Computed values

Compound, Symmetry, Functional, Remark, Result
MnCoGa2, No. 225, rSCAN, -, net magnetic moment 4.16 μB/formula unit
Rb2TeS4, No. 14, HSE06 hybrid DFT, -, total magnetic moment 0.00 μB per formula unit
tetragonal rutile VO2, -, MS-B86bl, -, net moment per formula unit 1.00 μB
Hf2Ni5N, No. 11, r2SCAN meta-GGA, the magnetic order is undecided, total spin moment per formula unit 0.00 μB
Th2ReTc3, No. 194, r2SCAN meta-GGA, -, M_tot per f.u. 0.00 Bohr magnetons
Ti2FeC, No. 107, DFT (PBE), -, total magnetic moment 0.00 μB per formula unit
LaCI, No. 12, r2SCAN meta-GGA, -, magnetic moment 0.00 μB per formula unit
Rb2PuI4Br2, No. 12, r2SCAN+rVV10, -, magnetic moment 0.00 μB/formula unit
YHfGe2N5, No. 67, r2SCAN meta-GGA, -, total magnetic moment 0.00 μB per formula unit
AuScS2, No. 166, r2SCAN meta-GGA, -, total spin moment per formula unit 0.00 μB
BeGa2S4, No. 62, r2SCANh, -, magnetic moment per formula unit 0.00 μB
Sc2ZrCoCu2Al3, Amm2, r2SCAN meta-GGA, -, net magnetic moment 1.00 μB per formula unit
CaFeTeO6, No. 149, r2SCAN+U, the magnetic order is undecided, magnetic moment per formula unit 4.00 μB
AgMg2GaS4, No. 121, r2SCAN+rVV10, -, magnetic moment per formula unit 0.00 μB
NiAuGe2, P-3m1, r2SCAN meta-GGA, -, net moment 0.00 μB/formula unit
Hg2GeSe4, Fddd, r2SCAN+rVV10, -, magnetic moment 0.00 μB/formula unit
Cs3AgPt2Te4, No. 12, r2SCAN meta-GGA, -, magnetic moment 0.00 μB/formula unit
Dy2SiTe, No. 166, DFT (PBEsol), 4f moments left out, magnetic moment per formula unit 0.00 μB
MgCr2C, No. 164, r2SCAN meta-GGA, -, total magnetic moment 0.00 μB per formula unit
V3ZrS5Te3, P3m1, PBEsol+SOC, another spin order may be lower, magnetic moment per formula unit 3.24 μB
Co2MnGe, No. 225, vdW-DF2, -, magnetic moment 5.0 μB/formula unit
RhZn16Sn15As24N8, No. 1, r2SCAN meta-GGA, -, total magnetic moment 0.00 μB/formula unit
Mg2MnPN4, No. 42, WC, -, magnetic moment 0.00 μB/formula unit
Mn2GeO6, No. 136, r2SCAN+U, -, net magnetic moment 0.00 μB per formula unit